{"compound": "Zn2Pb", "space_group": "Fd-3m", "method": "PBE", "unit cell volume [Å³]": 505.6, "number of formula units Z": 8}
{"compound": "Sc6Ta3N7", "space_group": "R-3m", "method": "r2SCAN", "unit cell volume (hexagonal axes) [Å³]": 583.2, "number of formula units Z": 3}
{"compound": "RbLiHgF6", "space_group": "P312", "method": "PBEsol", "unit cell volume [Å³]": 155.8, "number of formula units Z": 1, "volume per atom [Å³]": 17.31}
{"compound": "Ge2Si3", "space_group": "P63/mmc", "method": "r2SCAN", "unit cell volume [Å³]": 185.2, "number of atoms in the cell": 10, "volume per atom [Å³]": 18.52}